compound, space group, case, method, remark, defect formation energy E^f for a mid-gap Fermi level [eV]
CaTiTeO6, P312, "Tb on the Ca site, in the growth that favours it most", r2SCAN with HSE06 band edges, -, -0.58
BiScO4, Cmmm, "Sn on the Bi site, in equilibrium with the phases into which the crystal would decompose", r2SCAN with HSE06 band edges, further charges may be stable, 1.21
Al6Ge5, R-3c, "P on the Ge site, site 12c at 0 0 0.14, in the growth that favours it most", r2SCAN with HSE06 band edges, -, 0.88
BaP4Te2, Pnma, "P vacancy defect, site 4c at 0.38 0.25 0.12, in the growth that favours it most", r2SCAN+rVV10 with HSE06 band edges, further charges may be stable, 1.23
Ag2HgGeS4, Pc, "Ge vacancy defect, in the growth that favours it most", r2SCAN with HSE06 band edges, further charges may be stable, 1.78
Zn2GeSiN4, P21, "Al on the Si site, in equilibrium with the phases into which the crystal would decompose", r2SCAN with HSE06 band edges, further charges may be stable, 0.90
GaAl4Sb5, Imm2, "Sb on Ga's site, in the growth that favours it most", r2SCAN+rVV10 with HSE06 band edges, -, 1.58
Zn3TeSe2, Cc, "N on the Te site, in the growth that favours it most", r2SCAN+rVV10 with HSE06 band edges, -, 1.67
spinel Y2MgS4, Fd-3m, "Mg vacancy, in the growth that favours it most", r2SCAN with HSE06 band edges, -, 1.60
AlSnSbO6, P-31c, "Si on the Al site, in the growth that favours it most", r2SCAN with HSE06 band edges, further charges may be stable, -0.20
4H-AlN, P63mc, "N vacancy defect, site 2a at 0 0 0.31, in the growth that favours it most", r2SCAN with HSE06 band edges, -, 1.57
Cu2CdSiTe2S2, Fmm2, "P on the Si site, in the growth that favours it most", r2SCAN with HSE06 band edges, -, 1.79
SrCa4O5, C2/m, "La on the Ca site, site 4i at 0.4 0 0.6, in the growth that favours it most", r2SCAN with HSE06 band edges, further charges may be stable, -1.22
NaBH4, P42/nmc, "Si on the B site, in equilibrium with the phases into which the crystal would decompose", r2SCAN with HSE06 band edges, -, 1.69
Mg4ZnSe5, R3m, "Li on Mg's site, site 3a at 0 0 0.2, in the growth that favours it most", r2SCAN+rVV10 with HSE06 band edges, further charges may be stable, 0.26
Ba4TiSb4, P42/nmc, "interstitial H, in the growth that favours it most", r2SCAN+rVV10 with HSE06 band edges, -, 1.18
InAs, -, "Sr on the In site, in the growth that favours it most", r2SCAN+rVV10 with HSE06 band edges, -, 2.25
Mg2BrCl3, R-3m, "O on the Cl site, in the growth that favours it most", r2SCAN+rVV10 with HSE06 band edges, -, 1.51
CuHg2AlS4, I-4, "Hg vacancy defect, site 2c at 0 0.5 0.25, in the growth that favours it most", r2SCAN with HSE06 band edges, -, 1.02
Ca2VO4Cl, Pbcm, "Ca vacancy, site 4d at 0.36 0.53 0.25, in the growth that favours it most", r2SCAN with HSE06 band edges, -, 1.92
Ga3AlN4, P-43m, "Mg on the Ga site, in the growth that favours it most", r2SCAN with HSE06 band edges, further charges may be stable, 0.97
Be2GeSiAs4, I-4, "Fe on Ge's site, in the growth that favours it most", r2SCAN with HSE06 band edges, -, 1.20
Cu2SiSeS2, Imm2, "F on the S site, in the growth that favours it most", r2SCAN with HSE06 band edges, further charges may be stable, 1.53
CuAlSnSe4, I-4, "Cu vacancy, in the growth that favours it most", r2SCAN+rVV10 with HSE06 band edges, -, 0.24